Sr2ZrTiO6 (I4/m) / CHGNet 0.3.0 (machine-learned potential) / cell volume: 266.1 Å³ / number of atoms in the cell: 20
LaY (R3̄m) / PBEsol / unit cell volume (hexagonal axes): 391.8 Å³ / number of formula units Z: 6
ErNi₉P₅ (P6₃/mmc) / PBE / unit-cell volume: 384.3 Å³ / number of atoms in the cell: 30
Y5Ag2In4 (Pbam) / r2SCAN / cell volume V (Z = 2): 553.7 Å³ / volume per atom: 25.17 Å³
RhCo₃Ni₂Al₆ (I4/mmm) / PBEsol / unit cell volume: 282.8 Å³ / number of atoms in the cell: 24
Zr5Co2Au (I4/mcm) / r2SCAN / unit-cell volume (Z = 4): 607.4 Å³
Mg₂Zn₃SSe₄ (R3m) / PBEsol / unit cell volume (hexagonal axes, 30 atoms): 693.2 Å³
TlBiS₂ (R3̄m) / optB88-vdW / conventional cell volume (hexagonal axes): 336.4 Å³ / number of atoms in the cell: 12 / volume per atom: 28.03 Å³
TiO₂ (P6₂22) / PBEsol / unit cell volume: 177.4 Å³ / number of atoms in the cell: 9
FrGaS₂ (C2/c) / r2SCAN / unit-cell volume: 524.3 Å³ / number of formula units Z: 4
AgIn₄ (I4/m) / r2SCAN / volume of the conventional unit cell: 239.4 Å³ / number of formula units Z: 2
La2LuMgSi2O9F (P1) / r2SCAN / conventional cell volume: 211.5 Å³ / number of atoms in the cell: 16
AgBiTe₂ (R3̄m) / r2SCAN+rVV10 / unit cell volume (hexagonal axes, Z = 3): 348.4 Å³
Sn3Ge5S2Se4Te2 (I4mm) / PBEsol / cell volume: 781.9 Å³ / number of atoms in the cell: 32
CrHfWN₃ (P3m1) / PBEsol / unit cell volume (6 atoms): 59.40 Å³
OsAl₂ (Immm) / r2SCAN / unit cell volume (6 atoms): 92.22 Å³ / volume per atom: 15.37 Å³